Calculations on GeSi2N4 (space group P21/m, #11) with MACE-MPA-0 (machine-learned potential) yield a conventional cell volume of 157.5 Å³ and a number of formula units Z of 2.